Simulation summary

LDA gives neutral V_Ga in GaZr3O (space group Cmcm, #63) (simulation box of 30 atoms) a near-Fermi-level density of states (DOS, window half-width ≈ 0.4 eV) of 0.672 states/eV per atom.

PET-OMAD-S (machine-learned potential) gives Sn2PbZnP3Sb (space group P1, #1) (+1% equibiaxial strain in (100)) a strain energy of 0.328 meV atom⁻¹ and a mean in-plane stress (negative in compression) of 0.220 GPa.

r2SCAN+rVV10 gives ordered Sn0.125Ge0.875Te (space group R3m, #160) an energy above hull (E_hull) of 30 meV atom⁻¹, a cohesive energy (E_coh) of 3.31 eV per atom, a crystallographic density D_x of 6.13 g/cm^3 and a heat of formation with spin-orbit effects included of -0.058 eV per atom.

PBEsol predicts that WVTi (space group P3m1, #156) has a near-Fermi-level density of states (DOS, window half-width ≈ 0.2 eV) of 1.238 states/eV per atom, an average electron speed at the Fermi level of 2.879 10⁵ m/s, a modulus of rigidity (Hill average) of 65.22 GPa, a Hill-averaged Young's modulus of 176.7 GPa, an elastic stiffness constant C11 of 279.1 GPa and an elastic stiffness constant C12 of 182.5 GPa.

r2SCAN predicts that In5Tb3S12 (space group P2_1/m, #11) has a rigidity modulus of 27.0 GPa, a Young's modulus of 71.2 GPa, a Poisson ratio (ν) of 0.32, a crystallographic density D_x of 5.26 g/cm^3, a bulk modulus B of 62.8 GPa and an A_U of 0.98. As measured, In5Tb3S12 (P21/m) has a density of 5.26 g/cm³ (monoclinic, X-ray density).

r2SCAN gives SnGa2InO6 (space group Pnnm, #58) a heat of formation of -1.79 eV per atom.

r2SCAN+rVV10 gives Rb4Mg2S5 (space group P1) a total magnetic moment per atom of 0.00 Bohr magnetons per atom.

r2SCAN+rVV10 predicts that MgCsI3 (space group P6_3/mmc, #194) has an energy above hull (E_hull) of 0.0 meV atom⁻¹, a cohesive energy (E_coh) of 2.87 eV per atom, a crystallographic density D_x of 4.46 g/cm^3 and a heat of formation with spin-orbit effects included of -1.462 eV per atom.

HLE17 predicts that Mn3MgSeSTe2 (space group Pm, #6) (fixed MgCd3SeSTe2 cell) has a total magnetic moment per atom of 1.88 Bohr magnetons per atom.

r2SCAN gives CaZn2WN4 (space group Pmn21) a largest component of the Pockels tensor of 2.41 pm/V, a (n³r)_max of 33.7 pm/V and a max. EO figure of merit n³r/ε_r (ε_r parallel to the field) of 2.69 pm/V.

r2SCAN gives CoRbC4O4 (space group C2/c, #15) a VB1–VB2 splitting of 0.00 eV.

r2SCAN+U predicts that Sc2MnO4 (space group Fd-3m, #227) has an EFG V_zz (Mn) of 0.00 ×10²¹ V/m², an EFG V_zz (Sc) of -1.79 ×10²¹ V/m², an electric field gradient asymmetry η at the scandium nucleus of 0.00, a magnitude of e²qQ/h at the Sc site of 9.53 MHz, a highest Sc NQR frequency of 2.04 MHz and an EFG V_zz (O) of 2.12 ×10²¹ V/m².

r2SCAN predicts that GaPt3La4 (space group Pmm2, #25) has a mean Bader effective charge Q_B of La of 1.44 e, a mean Bader effective charge Q_B of Pt of -1.60 e and a mean Bader effective charge Q_B of Ga of -0.94 e.

PBEsol gives HgBeGeS4 (space group I-4, #82) a bulk modulus B_0 of 50 GPa.

r2SCAN+rVV10 predicts that BiSbTe3 (space group P2_1/m, #11) has an energy above hull (E_hull) of 40 meV atom⁻¹, a cohesive energy (E_coh) of 2.73 eV per atom, a crystallographic density D_x of 6.68 g/cm^3 and a heat of formation with spin-orbit effects included of -0.117 eV per atom.

GW (G₀W₀@r2SCAN) gives Al2Ca3O6 (space group I4/mmm, #139) a calculated direct band gap of 5.50 eV, a quasiparticle residue at the top of the valence band of 0.79 and a Z(CBM) of 0.84.

r2SCAN gives PtRbO6Br (space group P312, #149) a crystallographic density D_x of 5.381 g/cm^3, an avg. NN distance r_NN of 1.966 angstrom, a cell length a of 5.040 angstrom, a length of lattice vector c of 6.404 angstrom and an average distance from the Br site to its 6 nearest neighbors of 1.837 angstrom.

r2SCAN+rVV10 gives LiF(100) grown on Ge(100) a minimum film–substrate interatomic distance of 2.67 angstrom and a potential energy step across the interfacial dipole layer of -1.17 eV.

r2SCAN+rVV10 predicts that Ba3AsN (space group Pnma, #62) has a hole effective mass along [010] of 0.60 mₑ, a m_h* along a of 0.96 mₑ and a m_h* along c of 0.99 mₑ.

r2SCAN+rVV10 predicts that ZrInCuTe3 (space group Cmcm, #63) has an interband contribution to ε_2 at 0.5 eV of 11, an interband contribution to ε_2 at 0.75 eV of 12, an interband contribution to ε_2 at 1 eV of 10, an interband contribution to ε_2 at 1.25 eV of 10, an interband contribution to ε_2 at 1.5 eV of 15 and an interband contribution to ε_2 at 2 eV of 20.

r2SCAN predicts that Sn4FeMn (space group I422, #97) has a plasma frequency of 3.02 eV, a root-mean-square Fermi velocity of 3.87 ×10⁵ m/s, a product of resistivity and mean free path of 23.3 ×10⁻¹⁶ Ω m², a smallest principal plasma frequency of 2.81 eV, a largest principal value of ω_p of 3.41 eV and a resistivity × MFP along the best axis of 19.2 ×10⁻¹⁶ Ω m².

r2SCAN predicts that RuCo3 (space group P-6m2, #187) has an average on-site IFC (Co) of 129 N/m and an average on-site IFC (Ru) of 235 N/m.

r2SCAN+rVV10 gives SnZnBaS4 (space group Fdd2, #43) an energy above hull (E_hull) of 10 meV atom⁻¹, a cohesive energy (E_coh) of 4.06 eV per atom, a crystallographic density D_x of 4.03 g/cm^3 and a heat of formation with spin-orbit effects included of -1.247 eV per atom. In experiments on SnZnBaS4 (Fdd2), the density is 3.84 g/cm³ (orthorhombic, directly measured, not X-ray).

PBEsol gives Sn2Pd (space group Fm-3m, #225) (uniaxial [001] strain of +3%, laterally clamped) (remark: without LO-TO splitting) a highest phonon wavenumber at q = 0 (without LO–TO splitting) of 134 cm-1.

r2SCAN gives the (001) surface of Ti2VCN2 (space group I4/mmm) (12.7 Å film) a near-Fermi-level density of states (DOS, window half-width ≈ 0.2 eV) of 0.435 states/eV per atom.

r2SCAN+rVV10 with HSE06 band edges predicts that Zr_Sc in ScTbRb2Te4 (space group P2/m, #10) has a 0–0 transition energy for hole capture starting from charge state 0 of 1.12 eV, a reorganization energy for hole capture by the q = 0 defect of 0.24 eV, an average phonon energy ⟨ħω⟩ for hole trapping at a defect of charge 0 of 18 meV, a lower-bound Huang-Rhys factor for capture of a hole by the defect with charge 0 of 13.7, a classical barrier ΔE_b for non-radiative hole capture in the 0 charge state of 0.79 eV and a vertical emission energy for radiative hole capture by the 0 state of 0.88 eV.

r2SCAN+rVV10 gives SrSnOSe (space group Pnma) a n(Se 4p) per atom summed over filled states of 4.8 and an occupied Se 4p band centre relative to the VBM of -2.40 eV.

r2SCAN gives Na2MnSc2S6 (space group C2/m) a hole effective mass along [010] of 0.39 mₑ, a m_h* along a of 0.68 mₑ and an effective mass of holes along c* of 17 mₑ.

r2SCAN predicts that CrMg6S8 (space group Fm-3m, #225) has an absorption cross section per particle volume (C_abs/V) for a small sphere immersed in water, 400 to 700 nm of 2.5 μm²/μm³ and an absorption cross section per particle volume (C_abs/V) for a small sphere immersed in water, 700 to 1350 nm of 8.8 μm²/μm³.

HSE06 predicts that NbTe5 (space group Cmcm) has a calculated E_gap of 0.00 eV.

PBEsol predicts that ThNCl (space group R-3m, #166) has a static ε_r of 11.8.

r2SCAN+rVV10 predicts that Hf0.56Zr0.32Al0.12OxNy glass (N/(N+O) = 0.11) (remark: a learned potential made the glass; this method failed its lab check; its conductivities tend to be low) has a κ_AF at 100 K of 0.402 W/m·K, a κ_AF at 150 K of 0.565 W/m·K, a κ_AF at 200 K of 0.689 W/m·K, a κ_AF at 250 K of 0.781 W/m·K, a κ_AF at 400 K of 0.931 W/m·K and a κ_AF at 500 K of 0.978 W/m·K.